Computed values

r²SCAN+D3(BJ) predicts that Be1 Cd1 S1 Se1 (Pmc2_1, no. 26) has a cell volume of 163.8 Å³ and a number of formula units Z of 2.

HSE gives calcium tin oxide (R-3, no. 148) a unit cell volume (hexagonal axes, 30 atoms) of 400.5 Å³.

GGA-PBEsol predicts that L21 Fe2CrGa (Fm-3m, no. 225) has a cell volume (16 atoms) of 176.6 Å³.

r²SCAN predicts that the Nb-Au compound NbAu (Pmma, no. 51) has a unit cell volume (Z = 2) of 69.25 Å³.

r²SCAN gives Br3 Cl3 Cs1 K1 Pt1 (R3m, no. 160) a volume of the conventional unit cell (hexagonal axes) of 837.7 Å³, a number of atoms in the cell of 27 and a volume per atom of 31.02 Å³.

r²SCAN predicts that Ni2TiSn (Fm-3m) has a unit cell volume of 223.4 Å³ and a number of atoms in the cell of 16.

r²SCAN predicts that the La-Ni-Zn-Sn compound La2Ni4ZnSn3 (P-4m2, no. 115) has a unit-cell volume of 196.3 Å³ and a number of formula units Z of 1.

r²SCAN0 predicts that monoclinic KLuW has a unit cell volume of 608.6 Å³ and a number of atoms in the cell of 48.